Simulation summary

Mo2RhCo (space group Pmmm) | DFT (r2SCAN) | unit cell volume (Z = 1) 54.52 Å³
Ir9MoV2 (space group #123) | DFT-PBEsol | conventional cell volume (Z = 1) 166.3 Å³ | volume per atom 13.86 Å³
RuCu (space group #221) | DFT-PBE | unit-cell volume 25.90 Å³ | number of atoms in the cell 2
tin dioxide (space group #180) | MACE-MPA-0 (machine-learned potential) | unit cell volume 206.6 Å³ | number of formula units Z 3 | volume per atom 22.96 Å³
InScGaAlO6 (space group R3) | DFT-PBE | unit cell volume (hexagonal axes) 329.2 Å³ | number of atoms in the cell 30
Rh2LaSb (space group #166) | DFT (r2SCAN) | conventional cell volume (hexagonal axes) 260.2 Å³ | number of atoms in the cell 12 | volume per atom 21.68 Å³
GaCo4La (space group #187) | DFT (r2SCAN) | conventional cell volume 91.08 Å³ | number of formula units Z 1 | volume per atom 15.18 Å³
W2MnKO8 (space group #2) | DFT (r2SCAN) | cell volume 309.4 Å³ | number of formula units Z 2 | volume per atom 12.89 Å³
ScAuAg2 (space group I4/mmm) | MS-B86bl | cell volume (Z = 2) 143.0 Å³
GaLaN2 (space group #152) | MACE-MPA-0 (machine-learned potential) | volume of the conventional unit cell (12 atoms) 185.4 Å³
Bi4S3Te3 (space group #12) | PET-MAD-S 1.6+D3(BJ) (machine-learned potential) | volume of the unit cell 606.6 Å³ | number of formula units Z 2
LiGeON (space group #29) | r²SCAN+rVV10 | volume of the conventional unit cell 172.0 Å³ | number of atoms in the cell 16 | volume per atom 10.75 Å³